DFT results

Compound, Symmetry, Theory, Remark, Result
MnFeCoPt, I-4m2, PBEsol, not the ground state, unit cell volume 93.22 Å³; number of atoms in the cell 8
CsBiO₂, C2/c, r2SCAN+rVV10, -, unit cell volume (Z = 4) 374.7 Å³
Tl₃TiOBr₅, P1, r2SCAN+rVV10, -, unit cell volume (Z = 1) 289.5 Å³
PtPdSi2, Pmc21, PET-OMAD-S (machine-learned potential), -, unit cell volume (Z = 2) 117.7 Å³
Sr₂AuP, Fm-3m, PBEsol, -, unit cell volume (16 atoms) 408.2 Å³
YScCuNi, F-43m, PBEsol, -, unit cell volume (Z = 4) 281.5 Å³
LaMnFeSn₂, I-4m2, HSE03, not the ground state, unit cell volume (10 atoms) 237.7 Å³; volume per atom 23.77 Å³
ZrSi₃Ge₄, P3m1, PBEsol, -, unit cell volume 186.7 Å³; number of atoms in the cell 8
NdGeSi, Imma, PBE, -, unit cell volume (12 atoms) 261.3 Å³; volume per atom 21.77 Å³
Hf₄O, Pm-3m, HSE06, -, unit cell volume 91.72 Å³; number of formula units Z 1
Mg₂AgAuIn₂Te₆, P1, HSE06, -, unit cell volume (Z = 1) 404.9 Å³; volume per atom 33.74 Å³
Zr2AlC, R3m, HSE06, -, "unit cell volume (hexagonal axes, Z = 3) 206.9 Å³"
SrS₂, C2/c, r2SCAN, -, unit cell volume (Z = 4) 308.2 Å³
Rb₂PtS₂, Immm, r2SCAN+SOC, -, unit cell volume 264.4 Å³; number of formula units Z 2
Ti6PdGaN2, Fm-3m, r2SCAN, -, unit cell volume 548.4 Å³; number of atoms in the cell 40
Sn₃GeTe₄, I4/mmm, r2SCAN+rVV10, -, unit cell volume 471.4 Å³; number of atoms in the cell 16